Formula & Space group & Case & Functional & Remark & Result \\
\hline
BiInS & #12 & - & r2SCAN + SOC & The undoped crystal's own electrons and holes change the coefficient by 10 μV/K or more up to 10¹⁹ per cm³ at 600 K and up to 10¹⁹ at 900 K, and the second set's often at heavier doping and lower temperature too. Those values hang on the gap, and on giving electrons and holes the same relaxation time. r2SCAN usually makes a gap too narrow. HSE06 gives these bands a gap of 0.41 eV & undoped Seebeck coefficient (300 K) -62 μV/K; undoped Seebeck coefficient (600 K) -27 μV/K; undoped Seebeck coefficient (900 K) -16 μV/K \\
ordered Ba0.5Ca0.5Pd2 & #216 & - & r2SCAN & - & elastic constant (C11) 117 GPa; elastic constant (C12) 76.0 GPa; elastic constant (C44) 36.7 GPa \\
CsBaCuBr4 & P21/m & - & r2SCAN+rVV10 & - & mean Bader charge (Cs) 0.86 e; mean Bader charge (Ba) 1.55 e; mean Bader charge (Cu) 0.47 e; mean Bader charge (Br) -0.72 e \\
MoTeS & #160 & - & r2SCAN+rVV10 & - & layer thickness between outermost nuclei 3.35 Å; layer strain when freed 0.0 %; layer spacing in the crystal 6.60 Å; shortest contact between layers 3.77 Å \\
Ac3Cu2AlO9 & #164 & - & HSE06 & - & calculated band gap 1.8 eV \\
C5H8NO3PS & P21/c & - & r2SCAN+rVV10 & - & mean electron mass 8.80 electron masses \\
Y6RhZn5 (0 1 0) surface & #65 & slab thickness = 7.4 Å & HISS & - & work function 3.6 eV \\
PdPtZn2 & #123 & - & r2SCAN & - & resistivity times mean free path along worst axis 14.7 ×10⁻¹⁶ Ω m² \\
Na3AgS2 & #72 & - & HSE06 & - & electronic permittivity 3.67; refractive index 1.92; birefringence 0.025; reflectance below the gap 0.099; electronic polarisability 15.5 Å³ per formula unit \\
Mn2GaS4 & #227 & - & r2SCAN & - & log moment slope with log volume 0.20; hydrostatic bulk modulus 85.2 GPa \\
PdSi (101) [Pnma]/Zn2V2O7 (111) [C2/m] & - & - & r2SCAN+rVV10 with HSE06 band edges & this method failed a lab check: a barrier's change between two metals on one substrate & electron barrier 0.362 eV; hole barrier 3.09 eV \\
chalcopyrite AgAlS2 & - & T = 300 K & r2SCAN & - & lattice thermal conductivity (a) 1.2 W/(m K); lattice thermal conductivity (b) 1.2 W/(m K); lattice thermal conductivity (c) 1.1 W/(m K) \\
Sr3AlSb3 & Cmce & Co on Al's site & r2SCAN+rVV10 with HSE06 band edges & - & emission width at 300 K (electron capture at charge 0) 0.23 eV \\
AgAl3As2Se2 & #115 & vanadium on the aluminum site, 2f site at (0.5, 0.5, 0.26), at the chemical potential limit giving the lowest defect formation energy & r2SCAN with HSE06 band edges & further charges may be stable & formation energy with Fermi level in mid gap 1.05 eV \\
Ru3Ge2 & #164 & - & GAM & - & volume 15 Å³ per atom \\
SiTe2 & #15 & - & AMSET without the carriers' screening of phonons (r2SCAN's bands fitted to HSE06's, with spin-orbit coupling) & - & mobility of holes at 600 K by AMSET 48 cm²/(V s); peak power factor with holes at 600 K by AMSET 6.5 μW/(cm K²); Seebeck coefficient with 10¹⁹ holes per cm³ at 600 K by AMSET 292 μV/K; peak figure of merit with holes at 600 K for an assumed lattice 0.33; mobility of holes at 600 K by AMSET along the second-best axis 42 cm²/(V s); rate at which polar phonons scatter holes in the pure crystal at 600 K 58.2 per ps \\
ordered W0.25Mo0.75Se2 (0001) surface & #187 & top layer Se, then Mo, Se, Se, Mo, Se, Se and Mo, from the bulk band edges & HSE06 & - & surface ionization energy 5.3 eV \\
BaCa2MgPt & #123 & - & r2SCAN & - & absorption of a small sphere in water (400 to 700 nm) 33 μm²/μm³; absorption of a small sphere in water (700 to 1350 nm) 7.6 μm²/μm³ \\
IrAuZn & #129 & - & r2SCAN & - & energy of formation -0.1 eV per atom \\
BaCdPF & #129 & conduction electrons & r2SCAN + SOC & - & Seebeck coefficient at 300 K (doping 1e+18 per cm³) -374 μV/K; Seebeck coefficient at 300 K (doping 1e+19 per cm³) -187 μV/K; Seebeck coefficient at 300 K (doping 1e+20 per cm³) -59 μV/K \\
Sc3Ir2Zn (1 0 1) surface & #123 & slab thickness = 12.1 Å & HSE12 & - & work function 3.8 eV \\
Au2GeSb & #59 & - & r2SCAN & - & colour CIELAB (L*) 89; colour CIELAB (a*) -1; colour CIELAB (b*) 5; colour CIELAB (C*) 5 \\
Mg6SnBi2 & #71 & - & r2SCAN+rVV10 & - & field gradient Vzz (Sn) 11.2 ×10²¹ V/m²; field gradient's asymmetry (Sn) 0.51; field gradient Vzz (Bi) 24.9 ×10²¹ V/m²; field gradient's asymmetry (Bi) 0.42; quadrupole coupling size (Bi) 254 MHz; highest NQR line (Bi) 41.7 MHz \\
YPt2CuGa & #119 & - & r2SCAN & - & interband ε2 (0.5 eV) 70; interband ε2 (0.75 eV) 65; interband ε2 (1 eV) 53; interband ε2 (1.25 eV) 22; interband ε2 (1.5 eV) 15; interband ε2 (2 eV) 12 \\
SrGdCuTeSe2 & #63 & - & r2SCAN+rVV10 & - & quadrupole coupling size (Gd) 108 MHz; highest NQR line (Gd) 60.1 MHz; field gradient Vzz (Cu) 1.50 ×10²¹ V/m²; field gradient's asymmetry (Cu) 0.47; quadrupole coupling size (Cu) 7.98 MHz; highest NQR line (Cu) 4.13 MHz \\
MnCo4 & #87 & - & r2SCAN & - & electrons per atom (filled shells, Mn 3d) 5.8; band centre from the Fermi level (filled shells, Mn 3d) -2.37 eV; electrons per atom (filled shells, Co 3d) 7.8; band centre from the Fermi level (filled shells, Co 3d) -2.68 eV \\
P-6m2 MoC(11-20) on R32 Ga7Te10(01-12) & - & - & r2SCAN+rVV10 & - & shortest distance across 2.00 Å; interface dipole -0.50 eV \\
Na3NbSe2Te2 & #42 & - & r2SCAN+rVV10+SOC & - & volume 29 Å³ per atom \\
cubic Y2O3 & - & Hf_Y-H_i & HSE06 & shallow levels aren't counted & highest stable charge 2 e; lowest stable charge -1 e \\
Ba2NbWO6 & #225 & - & r2SCAN+U & - & shear modulus 94.6 GPa; Young's modulus 240 GPa; Poisson ratio 0.27; density 7.74 g/cm³; hydrostatic bulk modulus 171 GPa; universal anisotropy index 0.24 \\
BiRhS (1 0 0) surface & #198 & top layer BiS, then Rh & r2SCAN & - & calculated gap at face 0.23 eV \\
ScOI & #184 & Cr_Sc & r2SCAN+rVV10, against HSE06's band edges & relaxed again to an a axis 7% shorter than its try's & defect's donor level, below the conduction-band bottom 3.56 eV; defect's acceptor level, above the valence-band top 2.36 eV; defect's deepest level, from the nearer band edge 1.70 eV \\